{"formula": "orthorhombic TiNbTa2N4", "sg": "Pmm2", "xc": "HSEsol", "cell volume [Å³]": 81.86, "number of atoms in the cell": 8, "volume per atom [Å³]": 10.23}
{"formula": "orthorhombic AlInAg2O4", "sg": "Pbcn", "xc": "r²SCAN", "cell volume (64 atoms) [Å³]": 814.7}
{"formula": "isoferroplatinum (FePt3)", "xc": "PBE", "remark": "not the ground state", "cell volume [Å³]": 59.83, "number of atoms in the cell": 4, "volume per atom [Å³]": 14.96}
{"formula": "monoclinic Bi2In3Cu2", "sg": "C2/m", "xc": "HSE12", "cell volume [Å³]": 327.7, "number of formula units Z": 2, "volume per atom [Å³]": 23.41}
{"formula": "monoclinic Na3Fr2Cl5", "sg": "C2/m", "xc": "r²SCAN", "cell volume [Å³]": 623.2, "number of formula units Z": 2, "volume per atom [Å³]": 31.16}
{"formula": "monoclinic Bi2CaO4", "sg": "C2/m", "xc": "PBEsol", "cell volume (Z = 2) [Å³]": 239.6}
{"formula": "monoclinic Cr2Ag2O7", "sg": "C2/m", "xc": "SevenNet-0 (machine-learned potential)", "cell volume [Å³]": 352.3, "number of formula units Z": 2}
{"formula": "Mg4IrIn", "sg": "C2/c", "xc": "r²SCAN", "cell volume (24 atoms) [Å³]": 511.7}
{"formula": "ScZnInO4", "sg": "R3m", "xc": "MACE-MPA-0 (machine-learned potential)", "cell volume (hexagonal axes, 21 atoms) [Å³]": 275.0}
{"formula": "monoclinic MoW2Ta2", "sg": "C2/m", "xc": "r²SCAN", "cell volume (10 atoms) [Å³]": 165.5}
{"formula": "monoclinic Bi3Pb2K4Sb", "sg": "Cm", "xc": "HSE06", "cell volume (20 atoms) [Å³]": 878.9}
{"formula": "cubic ZrN", "xc": "MACE-MPA-0 (machine-learned potential)", "cell volume (Z = 4) [Å³]": 97.95}
{"formula": "rhombohedral Zn8Zr2Sr2Na", "sg": "R3m", "xc": "r2SCAN+rVV10", "cell volume (hexagonal axes, 39 atoms) [Å³]": 881.4, "volume per atom [Å³]": 22.60}
{"formula": "rhombohedral ZrNF", "sg": "R-3m", "xc": "r²SCAN", "cell volume (hexagonal axes) [Å³]": 212.0, "number of atoms in the cell": 18}
{"formula": "VO2", "sg": "Cmcm", "xc": "PBEsol", "cell volume [Å³]": 277.2, "number of formula units Z": 8}
{"formula": "tetragonal InS", "sg": "I4/mmm", "xc": "r2SCAN+rVV10", "cell volume [Å³]": 176.0, "number of atoms in the cell": 8, "volume per atom [Å³]": 22.00}
{"formula": "cubic GaTi3", "sg": "Pm-3m", "xc": "r2SCAN+SOC", "cell volume (Z = 1) [Å³]": 64.32}
{"formula": "Ge3Si5", "sg": "Pm", "xc": "r²SCAN", "cell volume (8 atoms) [Å³]": 168.0}
{"formula": "monoclinic Nb3TiB4", "sg": "Cm", "xc": "r²SCAN", "cell volume (Z = 2) [Å³]": 179.3, "volume per atom [Å³]": 11.21}
{"formula": "monoclinic Ca10As2S7", "sg": "P21/c", "xc": "r2SCANh", "cell volume (76 atoms) [Å³]": 1870}
{"formula": "trigonal NbHfCN", "sg": "P3m1", "xc": "PBEsol", "cell volume (4 atoms) [Å³]": 46.12}
{"formula": "triclinic C18H18Eu2N2O22", "sg": "P-1", "xc": "r2SCAN+rVV10", "cell volume [Å³]": 605.7, "number of formula units Z": 1, "volume per atom [Å³]": 9.770}
{"formula": "Sr3Pd2Sn4", "sg": "C2/m", "xc": "r²SCAN", "cell volume (18 atoms) [Å³]": 487.6}
{"formula": "MgPb2S3", "sg": "P3m1", "xc": "r²SCAN", "cell volume [Å³]": 362.2, "number of atoms in the cell": 12, "volume per atom [Å³]": 30.18}